- rhombohedral Ta2Al4C5 (R-3m, rhombohedral): r2SCAN magnetic moment 0.00 μB per formula unit
- tetragonal CrPd2Rh (P4/mmm, tetragonal): TM (remark: other calculations of this phase find no net moment) magnetic moment 2.21 μB per formula unit
- Ge5Te6 (R-3m): r²SCAN+D4 magnetic moment 0.00 μB per formula unit
- orthorhombic Hf6MnIr5 (Immm, orthorhombic): r2SCAN magnetic moment 0.00 μB per formula unit
- FeB (Pnma): r2SCAN magnetic moment 1.79 μB per formula unit
- C14 Be2Fe (P63/mmc): PBEsol magnetic moment 1.75 μB per formula unit
- Mg3(AsO4)2 (Cmce): r²SCAN+U magnetic moment 0.00 μB per formula unit
- CuScTi11O24 (P21/m): r²SCAN+U magnetic moment 0.00 μB per formula unit
- monoclinic Al2MoTe4 (C2/m, monoclinic): r²SCAN+rVV10 magnetic moment 0.00 μB per formula unit
- rhombohedral Fe3Co7 (R-3m, rhombohedral): r2SCAN magnetic moment 22.01 μB per formula unit
- trigonal Tm6YP3S6 (P-31m, trigonal): r2SCAN (remark: 4f moments left out) magnetic moment 0.00 μB per formula unit
- NaLi6MgV8B18F2 (P3m1): r2SCAN magnetic moment 0.00 μB per formula unit
- sulvanite-type Cu3NbTe4 (P-43m): HSE06 magnetic moment 0.00 μB per formula unit
- monoclinic Rb3ZrSb2Te6 (C2/m, monoclinic): r²SCAN+rVV10 magnetic moment 1.00 μB per formula unit
- monoclinic Mn3Ga2O8 (C2/m, monoclinic): HSEsol magnetic moment 0.00 μB per formula unit
- pyrochlore Sm2Zr2O7: r2SCAN (remark: 4f moments left out) magnetic moment 0.00 μB per formula unit
- orthorhombic Ba2Pd2In (Immm, orthorhombic): r2SCAN (remark: the magnetic order is undecided) magnetic moment 0.35 μB per formula unit
- triclinic LiScTiO4 (P1, triclinic): r²SCANh magnetic moment 0.00 μB per formula unit
- Zr4CoGa (P4/mcc): r2SCAN magnetic moment 0.00 μB per formula unit
- half-Heusler MgPtSb (F-43m, cubic): r2SCAN magnetic moment 0.00 μB per formula unit
- tetragonal MnNiGe4 (P4/mmm, tetragonal): SCAN (remark: another spin order may be lower) magnetic moment 3.37 μB per formula unit
- monoclinic Eu(SCN)2 (C2/c, monoclinic): r2SCAN magnetic moment 7.0 μB per formula unit
- hexagonal LaPt3Zn2 (P6/mmm, hexagonal): r2SCAN magnetic moment 0.00 μB per formula unit
- tetragonal Li2UPuN4 (I-4m2, tetragonal): r2SCAN magnetic moment 4.0 μB per formula unit
- Ta2Ni8Cu2Zn5Al3 (R3m): PBEsol magnetic moment 0.00 μB per formula unit
- CaZn7(O2)8 (R-3): r²SCANh magnetic moment 0.00 μB per formula unit
- orthorhombic YAl3C3 (Pnma, orthorhombic): r²SCAN+rVV10 magnetic moment 0.00 μB per formula unit
- B2 TiRe: r2SCAN magnetic moment 0.00 μB per formula unit
- trigonal LiTiTe2 (P-3m1, trigonal): HSE06 magnetic moment 1.0 μB per formula unit
- orthorhombic ScWO4 (Cmmm, orthorhombic): r²SCAN+U magnetic moment 0.00 μB per formula unit
- cubic LuHO (F-43m, cubic): r²SCAN+rVV10 magnetic moment 0.00 μB per formula unit
- monoclinic Bi3SbSe6 (P2_1/m, monoclinic): r²SCAN+D4 magnetic moment 0.00 μB per formula unit